Calculated properties

* Hf2SiNi4Ge4 [Immm, #71]: MACE-MPA-0 (machine-learned potential) volume 15 Å³/atom
* MnPd2Cu [I4/mmm]: DFT-r2SCAN (remark: metallic, and in good metals electrons carry most of the heat) ratio of bulk modulus to shear modulus 3.06, longitudinal wave velocity 4.76 km/s, shear wave velocity 2.27 km/s, average sound velocity 2.55 km/s, Debye temperature (Θ_D) 315 K, glass limit of κ_lat 0.89 W m-1 K-1
* PuSbO4(OH)2 [P-1]: DFT-r2SCAN energy above the convex hull 50 meV per atom, cohesion energy 4.60 eV/atom, ρ_calc 6.95 g/cm³, spin-orbit-corrected formation energy per atom -1.873 eV/atom
* Mn5ZnGa2 [I4/mmm, #139]: DFT-r2SCAN ρ_calc 7.18 g/cm³
* Ca2MgBi2 [Cmc2_1, #36]: r2SCAN+rVV10 Bi 6s orbital occupancy per atom 1.8, Bi 6s-band center vs. VBM (occupied states) -10.66 eV, Bi 6p orbital occupancy per atom 4.9, Bi 6p-band center vs. VBM (occupied states) -2.06 eV
* LiIn5Se4S4 [F-43m, #216], neutral vacant In site (VIn), In-rich regime: r2SCAN+rVV10 formation energy E_f 3.6 eV
* Sr4YIn5 [P4/mmm, #123]: DFT-r2SCAN ε_2^inter(3 eV) 6.3, ε_2^inter(5 eV) 4.9
* In5GaSe3S3 [P3m1, #156], Ga-site Pb (PbGa), substituted fraction x = 1/4: MACE-MPA-0 (machine-learned potential) (remark: doubtful: it includes the strain energy of another functional's geometry) substitutional energy 1.0 eV
* theta-alumina, N-vacancy pair (NO–VAl): PBE0 (remark: N_O–v_Al(+4) may not be converged; N_O–v_Al can rearrange into a lower defect; the host may rearrange around v_Al(+1)) E_bind (positive if bound) for (N_O-Va_Al)⁴⁺ formed from N_O³⁺ + Va_Al⁺ 6.42 eV
* Fr6BaF8 [Fm-3m]: DFT-r2SCAN enthalpy of formation -3.0 eV/atom
* OsPS [P21/c], electrons: HSE06 + spin-orbit coupling (PF/τ)_max (300 K, abs(S) ≥ 100 μV/K) 8.5 ×10¹⁰ W/(m K² s)
* TaNb15B16 [Cmm2], (111) surface: DFT-r2SCAN E_surf 3.5 J/m2
* Cs5BiMo4O16 [C2/c, #15], interstitial H atom (H_i): r2SCAN with HSE06 band edges number of unpaired electrons in the +1 charge state 0.00, number of unpaired electrons in the 0 charge state 1, number of unpaired electrons in the -1 charge state 0.00
* C10H8AgClN2 [C2/c]: DFT-HSE06 calculated minimum direct band gap 2.70 eV, calculated band gap with SOC 2.67 eV
* Pt(111) [Fm-3m]/AgInO2(01-12) [R-3m]: r2SCAN+rVV10 (remark: this method failed a lab check: work of separation) work of separation 1.67 J/m2
* TiWCu [P4/nmm]: DFT (LDA) ρ_calc 11.75 g/cm³, E_hull (compound itself excluded from the hull) -9 meV per atom, N(E_F) 0.53 per eV per atom